Formula; Symmetry; Theory; Result
YAu4P2F; Pmmn; r2SCAN+rVV10; "conventional cell volume 670.4 Å³; number of formula units Z 4; volume per atom 20.95 Å³"
NbRh2; P63/mmc; DFT-PBEsol; "conventional cell volume 89.27 Å³; number of formula units Z 2"
VMnAs; P4/nmm, tetragonal; hybrid DFT (HSE06); conventional cell volume (Z = 2) 91.38 Å³
Pb₃SSeTe; P3m1, trigonal; r2SCAN+rVV10; "conventional cell volume 177.7 Å³; number of atoms in the cell 6; volume per atom 29.62 Å³"
Li₂GdAu₄; I4/mmm, tetragonal; DFT (r2SCAN); "conventional cell volume 258.3 Å³; number of atoms in the cell 14; volume per atom 18.45 Å³"
NbAlW₂Ru₄Co₈; I4mm, tetragonal; DFT-PBEsol; "conventional cell volume 388.2 Å³; number of atoms in the cell 32"
ScTiO₃; R-3c, rhombohedral; DFT-PBEsol; conventional cell volume (hexagonal axes, 30 atoms) 320.4 Å³
Cd₃PbSn₂Se₄Te₂; C2, monoclinic; hybrid DFT (HSE06); conventional cell volume (Z = 2) 653.6 Å³
LuBi₃Ta₁₂O₃₆; Cm, monoclinic; r2SCANh; "conventional cell volume (104 atoms) 1316 Å³; volume per atom 12.65 Å³"
In₆Ga₂N; Fm-3m, cubic; MACE-MPA-0 (machine-learned potential); "conventional cell volume (Z = 4) 822.2 Å³; volume per atom 22.84 Å³"
Ru₂CoAl₃; P-3m1, trigonal; SevenNet-l3i5 (machine-learned potential); conventional cell volume (6 atoms) 77.56 Å³
In₂AsSb; P3m1, trigonal; r2SCAN+D3(BJ); "conventional cell volume 125.3 Å³; number of formula units Z 1"